According to HSE06, Hf on Si's site next to a vacancy of Si in alpha-quartz SiO2 in P3221 (remark: a lower state of Hf_Si–v_Si(+1) may be missing; Hf_Si–v_Si can rearrange into a lower defect; shallow levels aren't counted) has a max. stable charge state of 1 e.